Calculated properties

Pt3PdBa4 (No. 25) by r2SCAN meta-GGA -> C11 64.1 GPa, C12 32.0 GPa, C13 31.5 GPa, C22 63.2 GPa, C23 36.6 GPa, C33 60.2 GPa
AlN (aluminum nitride) (No. 31) by r2SCAN meta-GGA -> volumetric mass density 3.22 g/cm^3, ΔE vs. competing phases 27 meV/atom, cohesive energy (E_coh) 5.79 eV per atom; vs lab value: AlN (hexagonal, P63mc): density 3.26 g/cm³ (theoretical); AlN (wurtzite, P63mc): cohesive energy 5.8 eV per atom
PtCo6Rh (No. 187) by HSE06 hybrid DFT -> magnetization M 1.7 Bohr magnetons per atom
Fr4IrO4 (C2/m), neutral Fr vacancy (6-fold site), 36-atom cell by MS1 (remark: not the ground state) -> largest local magnetic moment (spin contribution) 1.482 μ_B
IrNiW2 (No. 47) by r2SCAN meta-GGA -> electronic density of states N(EF) with SO coupling 0.64 per eV per atom, E_coh (SOC) 6.62 eV per atom
Pt9Zr2Mg (No. 123) by r2SCAN meta-GGA -> electronic density of states at the Fermi level N(EF) 0.54 per eV per atom
Fe5VTi6N2 (No. 166) by r2SCAN meta-GGA -> bulk modulus 175 GPa
AlAgTeSe (No. 24) by r²SCAN with spin–orbit coupling -> relaxation-time-normalized electrical conductivity of the undoped crystal at 900 K 0.00056 ×10¹⁸ per Ω m s
Co8RuS8 (Fm-3m) by r2SCAN meta-GGA -> per-axis rms displacement of Co atoms from equilibrium at 298 K 0.065 Å, per-axis rms displacement of Ru atoms from equilibrium at 298 K 0.057 Å, per-axis rms displacement of S atoms from equilibrium at 298 K 0.066 Å
Sc2CoSi2 (Pbam) by r2SCAN meta-GGA -> ρλ along the worst axis 49.3 ×10⁻¹⁶ Ω m²
ScBiTl2Te4 (No. 10) by r²SCAN+rVV10 -> Vzz(Bi) 6.74 ×10²¹ V/m², asymmetry parameter of the electric field gradient at Bi 0.51, size of the Bi NMR quadrupolar coupling CQ 68.8 MHz, maximum bismuth nuclear quadrupole resonance (NQR) frequency 11.2 MHz, Vzz(Sc) -0.34 ×10²¹ V/m², asymmetry parameter of the electric field gradient at Sc 0.52
SnCrRbSe4 (No. 6) by HSE06 hybrid DFT -> calculated widest DOS gap near the Fermi level EF 0.705 eV, calculated highest occupied to lowest unoccupied eigenvalue gap 0.705 eV, largest local magnetic moment (spin contribution) 3.169 μ_B
half-Heusler BiRhHf, electrons by HSE06 with spin–orbit coupling -> thermopower at 300 K for a doping level of 1e+18 cm⁻³ -330 μV K⁻¹, thermopower at 300 K for a doping level of 1e+19 cm⁻³ -154 μV K⁻¹, thermopower at 300 K for a doping level of 1e+20 cm⁻³ -57 μV K⁻¹, thermopower at 300 K for a doping level of 1e+21 cm⁻³ -70 μV K⁻¹
Al2Ru3La5 (No. 199), (211) facet, terminated by La over LaAl by r2SCAN meta-GGA -> workfunction 2.8 eV
SnHfY (No. 129) by r2SCAN meta-GGA -> plasma frequency ωp 2.66 eV, Fermi-surface rms average of vF 3.52 ×10⁵ m/s, λ × ρ0 25.8 ×10⁻¹⁶ Ω m², ħω_p,min 1.55 eV, plasma frequency along the direction where it is highest 3.06 eV, best-axis ρλ 19.6 ×10⁻¹⁶ Ω m²
RbCsHOCl (No. 1), (001) in-plane biaxial strain of +1.5%, no out-of-plane cell relaxation by G0W0+BSE -> binding energy Eb of the lowest-energy direct exciton 1.137 eV, energy of the lowest optically active exciton 4.918 eV, refractive index at 589 nm including excitonic effects 1.611
ordered Mg0.2Hg0.4Zn0.4S (No. 160) by DFT (PBEsol) (remark: doubtful) -> mean high-frequency relative permittivity 7.163, mean κ_lat (T = 300 K) 2.377 W m-1 K-1, lattice thermal conductivity perpendicular to the c axis at 300 K 3.184 W m-1 K-1, average lattice thermal conductivity of the isotopically pure crystal at 300 K 2.432 W m-1 K-1, direction-averaged n(0) 2.676
NiFe3V2(PO4)6 (P1) by r²SCAN+U -> magnetization M 0.0 Bohr magnetons per atom
Cu2YSrBaTlO7 (No. 6) by r2SCAN meta-GGA -> effective mass of holes in the a direction 0.43 mₑ, effective hole mass parallel to b 0.43 mₑ
Sn9As6OS2 (No. 8), (111) facet by r2SCAN meta-GGA -> E_surf 0.4 J/m2
C7H3N2NaO6 (P3121) by r²SCAN+rVV10 -> bulk-to-shear modulus ratio 1.81, P-wave velocity VP 4.73 km/s, speed of sound (transverse waves) 2.66 km/s, average speed of sound 2.96 km/s, characteristic Debye temperature Θ 399 K, minimum lattice contribution to the thermal conductivity 1.1 W m-1 K-1
CaSr7Ba5 (No. 12) by r2SCAN meta-GGA -> cohesive energy (E_coh) 1.90 eV per atom, volumetric mass density 2.87 g/cm^3
Pt5Pd2Mn (No. 139) by r2SCAN meta-GGA -> reflectivity (450 nm) 66 %, reflectivity (550 nm) 72 %, reflectivity (633 nm) 72 %, reflectivity (650 nm) 72 %
CdK2SiO4 (No. 82) by r2SCAN meta-GGA -> volumetric mass density 3.725 g/cm^3, average nearest-neighbor distance ⟨dNN⟩ 1.986 Å, unit-cell edge length a 5.816 Å, lattice constant c 7.452 Å, average Si-site bond length (4 nearest neighbors) 1.643 Å